Calculated properties

Crystal  Symmetry  System  Method  Remark  Result  experiment
HoNi4P2  P42/mnm, no. 136  -  r²SCAN  without LO-TO splitting  highest optical phonon frequency at Γ 365 cm⁻¹  -
SmFe4Al8  I4/mmm, no. 139  -  r²SCAN  -  orbital-resolved DOS at EF for Sm 5d (eV⁻¹ per Sm atom) 0.57; orbital-resolved DOS at EF for Fe 3d (eV⁻¹ per Fe atom) 0.98; orbital-resolved DOS at EF for Al 3p (eV⁻¹ per Al atom) 0.19  -
Sr3Ni4Ge4  I-43m, no. 217  -  r²SCAN  -  orbital-resolved DOS at EF for Sr 4d (eV⁻¹ per Sr atom) 0.27; orbital-resolved DOS at EF for Ni 3d (eV⁻¹ per Ni atom) 0.46; orbital-resolved DOS at EF for Ge 4s (eV⁻¹ per Ge atom) 0.017; orbital-resolved DOS at EF for Ge 4p (eV⁻¹ per Ge atom) 0.34  -
HgMnTe3O12  P2/c, no. 13  -  r2SCAN+U  -  bulk modulus B 63 GPa  -
TiWGe2Si2  F222, no. 22  -  PBEsol  -  bulk modulus B 169 GPa  -
Li2MgHgF6  R3, no. 146  uniaxial strain ε = +1% along [0001]  r²SCAN  without LO-TO splitting  highest optical phonon frequency at Γ 448 cm⁻¹  -
RbUO3Br  P21/m, no. 11  -  r²SCAN  -  shortest U–O bond length 1.81 Å; shortest Rb–O bond length 2.83 Å; shortest O–Br bond length 3.09 Å  -
Al3Te5  P21/c, no. 14  -  r²SCAN  -  E_f -0.44 eV per atom  -
Ba4BiAsI2  P2/m, no. 10  -  r2SCAN+rVV10  -  magnitude of the As quadrupole coupling constant 22.6 MHz; highest As NQR frequency 11.7 MHz  -
SrSnF6  R-3, no. 148  -  PET-MAD-S 1.6 (machine-learned potential)  -  E_f -3.34 eV per atom  -
Lu4PdPtN4  Cmmm, no. 65  -  PET-OMat-S (machine-learned potential)  -  lowest optical-branch frequency at the BZ center (negative for an imaginary mode) 80.46 cm⁻¹  -
SrCaMgGa7  P-4m2, no. 115  -  PBEsol  -  cell volume per atom 20.8 Å³ per atom  -
Y2ScPt4Ga3  P-4m2, no. 115  -  r²SCAN  -  reflectance at 450 nm 44 %; reflectance at 550 nm 48 %; reflectance at 633 nm 50 %; reflectance at 650 nm 51 %  -
Y2RuAgC  P4/mmm, no. 123  -  r²SCAN  -  C11 214 GPa; C12 35.4 GPa; C13 53.3 GPa; C33 391 GPa; C44 36.7 GPa; C66 38.8 GPa  -
RbLiZnF6  P312, no. 149  uniaxial strain ε = +1.5% along [0001]  PBEsol  -  lowest optical-branch frequency at the BZ center (negative for an imaginary mode) 63.00 cm⁻¹  -
La2Pd3Sn2  C2/m  -  r²SCAN  -  perceptual lightness L* 77; CIELAB a* 2; yellowness (b*) 2; C* (CIELAB color) 3  -
(10-10) Al surface  R-3m, no. 166  10.7 Å slab  MEAM (force field)  -  specific surface energy 0.75 J/m2  Al (Fm-3m): mean surface energy 1.14 J/m² (at 23-32% of melting temperature, possibly oxidized surface, void annealing)
Ag6IrCl12  R-3, no. 148  -  r2SCAN+rVV10  -  E_f -0.67 eV per atom  -
C12H6Se6  C2/c, no. 15  under 4 GPa pressure  r2SCAN+D3(BJ)  -  lowest optical-branch frequency at the BZ center (negative for an imaginary mode) 52.34 cm⁻¹  -
AcNpO4  C2/c, no. 15  -  r2SCAN+U  -  shortest Np–O bond length 2.05 Å; shortest Ac–O bond length 2.55 Å  -
SrNi2P3  P21/c, no. 14  -  r²SCAN  -  calculated band-gap energy 0.08 eV  -
Mn3CrO6  R-3, no. 148  -  r2SCAN+U  -  one-dimensional rms displacement of Mn atoms at 298 K 0.067 Å; one-dimensional rms displacement of Cr atoms at 298 K 0.055 Å; one-dimensional rms displacement of O atoms at 298 K 0.071 Å  -
Na3PaPu3Se8  R-3m, no. 166  -  r2SCAN+rVV10  -  total magnetic moment per atom 1.07 Bohr magnetons per atom  -
RuP3  P-1, no. 2  vacant Ru site (VRu), 2i site at (0.27, 0.07, 0.63)  r2SCAN with HSE06 band edges  further charges may be stable  unpaired electron count at charge +1 1; unpaired electron count at charge -1 1; unpaired electron count at charge -2 0.00  -
SrAg2SnSe2S2  C2, no. 5  -  r2SCAN + SOC  -  valence-band spin splitting 0.00 meV; k-linear spin-splitting coefficient of the valence band 0.05 eV Å; spin splitting ΔCB 0.00 meV  -
Pb3Zn2CdS3Se3  Cm  -  r²SCAN  -  hole conductivity effective mass (directional harmonic mean) 0.759 m₀  -
double perovskite Sr2LaBiO6  -  electron carriers  r2SCAN + SOC  -  Seebeck coefficient (1e+18 cm⁻³ doping, 900 K) -655 μV/K; Seebeck coefficient (1e+19 cm⁻³ doping, 900 K) -458 μV/K; Seebeck coefficient (1e+20 cm⁻³ doping, 900 K) -271 μV/K; Seebeck coefficient (1e+21 cm⁻³ doping, 900 K) -118 μV/K  -
BaLaAsO  Pmc21  -  r2SCAN+rVV10  -  electron m* (∥ a) 0.31 m₀; electron effective mass along [001] 0.34 m₀; me* along b 0.70 m₀  -
Co2SbAs  Pmmn, no. 59  -  r²SCAN  -  logarithmic volume derivative of the magnetic moment 9.84; bulk modulus −V(∂P/∂V) 124 GPa  -
Y2ZrFe9  R-3m  -  r²SCAN  -  cell volume per atom 15.2 Å³ per atom  -
C15H16INORu  P-1  -  r2SCAN+rVV10  -  average Bader charge of N -1.29 e; average Bader charge of H 0.06 e; average Bader charge of Ru 0.83 e; average Bader charge of C 0.08 e; average Bader charge of O -1.23 e; average Bader charge of I -0.48 e  -
Ca2Ni3PtSn4  P-4m2  -  r²SCAN  -  mean Bader basin volume V_Bader of Ca 14.4 Å³; mean Bader basin volume V_Bader of Ni 17.8 Å³; mean Bader basin volume V_Bader of Pt 25.7 Å³; mean Bader basin volume V_Bader of Sn 23.7 Å³  -